formula  space group  case  method  remark  result
monoclinic C3H7O5P  P21/c  -  r2SCAN+rVV10  -  mean atoms-in-molecules (AIM) charge on C 0.31 e; mean atoms-in-molecules (AIM) charge on H 0.34 e; mean atoms-in-molecules (AIM) charge on P 3.66 e; mean atoms-in-molecules (AIM) charge on O -1.39 e
tetragonal NbSe2  P42/mnm  under 2.5 GPa  OFR2  -  density of states within about 0.2 eV of the Fermi energy 0.602 states/eV per atom
orthorhombic ErRhGe  Pnma  -  r2SCAN meta-GGA  -  interband ε_2 at 3 eV 12; interband ε_2 at 5 eV 8.1
PtCu5Ni  P1  -  PET-OMat-S (machine-learned potential)  -  incompressibility 165 GPa
hexagonal K6TaAs4  P63mc  -  r2SCAN+rVV10  -  formation energy per atom -0.61 eV atom⁻¹
Fm-3m Pt(111) on Pbam Ru5Si3(100), fit 3  -  -  r2SCAN+rVV10  -  separation work 4.47 J/m²; minimum distance across the interface d_min 2.32 Å; ΔΦ (film relative to the substrate) 1.25 eV
cubic Co3MnSe4  P-43m  temp. 600 K  r2SCAN meta-GGA  -  phononic part of the thermal conductivity 3.3 W m⁻¹ K⁻¹; phonon thermal conductivity of the isotopically pure crystal 3.3 W m⁻¹ K⁻¹; phonon thermal conductivity for a grain size of 100 nm 2.1 W m⁻¹ K⁻¹; thermal diffusivity of the lattice 1.7 mm²/s; constant-volume volumetric heat capacity ρc_v 1.90 MJ/(m³ K); anharmonic phonon linewidth as a percentage of phonon frequency (weighted by heat capacity) 2.1
BiCoTeO6  P-31c  at 300 K  r2SCAN+U  -  lattice contribution to the thermal conductivity parallel to a 9.1 W m⁻¹ K⁻¹; κ_ph ∥ b 9.1 W m⁻¹ K⁻¹; lattice thermal conductivity along the c axis 6.1 W m⁻¹ K⁻¹
hexagonal MoPtCu  P-6m2  -  r2SCAN meta-GGA  -  ρ_calc 13.96 g/cm3; average nearest-neighbor distance 2.533 Å; a-axis lattice constant 4.294 Å; lattice parameter c 2.642 Å; mean bond length between the Mo site and its 14 nearest neighbours 2.785 Å
C4H12BrP  P63mc  -  r2SCAN+rVV10  -  rate of change of the band gap with pressure 299 meV/GPa; calculated band-gap deformation potential dE_g/d ln V -2.33 eV; calculated a_V (lowest direct gap) -2.37 eV; inverse volume compressibility 7.8 GPa
hexagonal Hf (10-10)/tetragonal Nb3Si (120) junction  -  -  r2SCAN+rVV10  -  separation work 4.41 J/m²; minimum distance across the interface d_min 2.64 Å; ΔΦ (film relative to the substrate) -0.29 eV
tetragonal Y5Cu  P4/mmm  -  r2SCAN meta-GGA  -  magnetization M 0.00 μB/atom
hexagonal Ti3Rh5Pd  P63/mcm  -  r2SCAN meta-GGA  -  interband ε_2 at 0.5 eV 60; interband ε_2 at 0.75 eV 26; interband ε_2 at 1 eV 21; interband ε_2 at 1.25 eV 22; interband ε_2 at 1.5 eV 28; interband ε_2 at 2 eV 45
monoclinic La5Sn2O12  C2/m  -  r2SCAN meta-GGA  -  magnetization M 0.05 μB/atom
tetragonal Hf10NiSnSb4  I422  -  r2SCAN meta-GGA  -  lightness in the CIE L*a*b* color space 74; CIE 1976 a* coordinate 2; colour coordinate b* 7; chroma C* 8
orthorhombic CdGaON  Pca21  C-on-N substitution  r2SCAN with HSE06 band edges  further charges may be stable  acceptor ionization energy (−1/0) 1.26 eV; acceptor level (−1/0) below E_c 0.40 eV
monoclinic C18H14N2  C2/c  -  r2SCAN+rVV10  -  formation energy per atom 0.06 eV atom⁻¹
tetragonal Nb5AlSb2  I4/mcm  -  r2SCAN meta-GGA  -  interband ε_2 at 0.5 eV 75; interband ε_2 at 0.75 eV 53; interband ε_2 at 1 eV 40; interband ε_2 at 1.25 eV 35; interband ε_2 at 1.5 eV 29; interband ε_2 at 2 eV 23
EuRu2Si2  I4/mmm  -  PBEsol+SOC  -  calculated E_gap 0.00 eV
tetragonal Ba3Yb2O5Te  P4/mmm  -  r2SCAN meta-GGA  -  mean atoms-in-molecules (AIM) charge on Ba 1.49 e; mean atoms-in-molecules (AIM) charge on Yb 2.04 e; mean atoms-in-molecules (AIM) charge on O -1.43 e; mean atoms-in-molecules (AIM) charge on Te -1.39 e
orthorhombic Ba2CaPd3O6  Fmmm  -  r2SCAN + spin-orbit coupling  -  energy separation of the spin-split valence bands 0.00 meV; α (VB spin splitting) 0.00 eV Å; conduction-band spin splitting Δ_c 0.00 meV; SOC-induced spin-splitting parameter α (conduction band) 0.00 eV Å
monoclinic Cs2ZrBr4Cl2  C2/m  -  r2SCAN+rVV10  -  centre of gravity of the occupied Cl 3p states with respect to the top of the valence band -1.82 eV
tetragonal BaPr2CuO5  P4/mbm  -  r2SCAN shifted to the HSE06 gap  -  refractive index at 589 nm (E ⊥ c) 2.14; refractive index along the c axis at 589 nm 2.17
triclinic C10H15NO2  P-1  -  r2SCAN+rVV10  -  E_hull 249 meV/atom; cohesive energy per atom 4.51 eV atom⁻¹; ρ_calc 1.30 g/cm3
melt-quenched amorphous Ta2O5-HfO2-ZrO2 (34.2 mol% HfO2 and 28.8 mol% ZrO2, balance Ta2O5)  -  -  r2SCAN+rVV10  a learned potential made the glass  Cahill-Pohl minimum thermal conductivity at 300 K 0.83 W m⁻¹ K⁻¹; κ_min (Cahill-Pohl, high-T limit) 0.90 W m⁻¹ K⁻¹; longitudinal wave velocity 4.40 km s⁻¹; v_T 2.31 km s⁻¹
Rb2MoO2F4  Ama2  interstitial F, in the growth that favours it most  r2SCAN with HSE06 band edges  -  defect formation energy at the valence band maximum (q = +1) 1.04 eV; defect formation energy at the valence band maximum (q = 0) 1.96 eV; defect formation energy at the valence band maximum (q = -1) 4.74 eV
orthorhombic SrPtGeSi  Cmcm  -  r2SCAN meta-GGA  -  spectral width of the hyperbolic regime 0.00 eV; ⟨ε_2^inter⟩ (800–2500 nm) 22
orthorhombic YPd  Cmcm  (010) slab  r2SCAN meta-GGA  -  surface energy σ 1.04 J/m²
Ag2Sn3Br8  C2/m  -  r2SCAN+rVV10  -  main component V_zz of the EFG tensor at Ag 9.89 ×10²¹ V/m²; (V_xx − V_yy)/V_zz at the Ag site 0.09
tetragonal CoBe2Si3  I4cm  (110) slab, spin-unpolarized  r2SCAN meta-GGA  -  surface energy σ 0.81 J/m²
monoclinic Sr2AuP  P21/m  Fe-on-Au substitution  r2SCAN+rVV10, against HSE06's band edges  -  donor ionization energy 0.10 eV; depth of the defect's deepest level from the nearer band edge 0.60 eV
cubic PdTi2S4  Fd-3m  -  r2SCAN meta-GGA  -  shear elastic modulus 29.8 GPa; Young's modulus (Y) 81.9 GPa; Poisson's ratio (μ) 0.37; ρ_calc 4.25 g/cm3; inverse volume compressibility 107 GPa; universal anisotropy index A^U 0.45